DFT results

P on Si's site in open-framework Si (Si24) (space group Cmcm) (site 8f at 0 0.03 0.09) was studied in HSE06 hybrid DFT, where its transition level above valence band (+1/0) equals 1.00 eV and its transition level below conduction band (+1/0) equals 0.03 eV. Experimentally, Si (Fd-3m) has a defect level above the valence band of 1.056 eV (for P, donor) and a defect level below the conduction band of 44 meV (for P, donor, approximate).
Within r2SCAN meta-GGA, rhombohedral RhMg₂Ge (space group R3m) is found to have a unscreened plasma energy of free electrons of 5.01 eV, a least unscreened plasma energy over polarisations of 1.34 eV, a lowest plasmon of 15.21 eV, a plasmonic quality −ε1/ε2 at 633 nm of 0.47 and a sunlight absorbed by an opaque piece of 40 %.
A vacancy on the Dy sublattice in hexagonal dysprosium oxide (under the most favorable growth conditions for the defect) was studied in r2SCAN with HSE06 band edges (remark: further charges may be stable), where its formation energy with Fermi level at valence band top (charge +3) equals 3.26 eV, its formation energy with Fermi level at valence band top (charge +2) equals 3.05 eV, its formation energy with Fermi level at valence band top (charge +1) equals 3.96 eV, its formation energy with Fermi level at valence band top (charge 0) equals 5.14 eV, its formation energy with Fermi level at valence band top (charge -1) equals 6.23 eV and its formation energy with Fermi level at valence band top (charge -3) equals 9.00 eV.
Bi12GeO20 (space group I23) was studied in an independent-particle absorption spectrum (r2SCAN, shifted to HSE06's gap), where its calculated height of the onset of absorption above the band gap equals 0.34 eV, its birefringence at 589 nm equals 0.000 and its refractive index at 589 nm equals 2.39. When Bi12GeO20 (I23) is measured, the refractive index is 2.54 (single crystal, at 660 nm).
Within r2SCAN meta-GGA, orthorhombic SrSbO₂I (space group Cmcm) is found to have a field gradient Vzz (Sr) of 2.51 ×10²¹ V/m², a field gradient's asymmetry (Sr) of 0.60, a quadrupole coupling size (Sr) of 18.5 MHz, a highest NQR line (Sr) of 3.00 MHz, a field gradient Vzz (Sb) of -25.7 ×10²¹ V/m² and a field gradient's asymmetry (Sb) of 0.25.
Within r2SCAN+rVV10, Im-3m Ir3Ge7(100) on Fm-3m LiBr(100) (remark: this method failed a lab check: work of separation) is found to have a work of separation of 0.41 J/m².
Free holes in rhombohedral PtLi₈O₆ (space group R3̄) was studied in HSE06+SOC (remark: The holes are so heavy that they may hop rather than move in bands, which the calculation assumes), where its highest power factor over relaxation time (300 K) equals 14 ×10¹⁰ W/(m K² s), its highest power factor over relaxation time (600 K) equals 12 ×10¹⁰ W/(m K² s) and its highest power factor over relaxation time (900 K) equals 9.3 ×10¹⁰ W/(m K² s).
rhombohedral CoIrZr₂ (space group R3̄m) was studied in BEEF-vdW, where its magnetic moment equals 0.00 μB per atom.
monoclinic TaHoCa₂O₆ (space group P2₁/c) was studied in r2SCAN meta-GGA, where its elastic constant (C44) equals 87.2 GPa, its elastic constant (C55) equals 75.3 GPa, its elastic constant (C66) equals 95.9 GPa, its elastic constant (C15) equals 0.6 GPa, its elastic constant (C25) equals 13.1 GPa and its elastic constant (C35) equals -17.1 GPa.
rhombohedral SnMnK₂Br₆ (space group R3̄) was studied in r2SCAN+U+rVV10, where its energy above hull equals 45 meV/atom, its density equals 3.75 g/cm³ and its formation energy with spin-orbit coupling equals -1.390 eV/atom.
In3B2P2As3 (space group Cm) was studied in r2SCAN meta-GGA, where its density of states within about 0.4 eV of the Fermi level equals 0.040 states/eV per atom.
The (101̄4) surface plane of rhombohedral Zr₉Hf₃O₄ (space group R32) was studied in r2SCAN meta-GGA, where its work function equals 3.43 eV.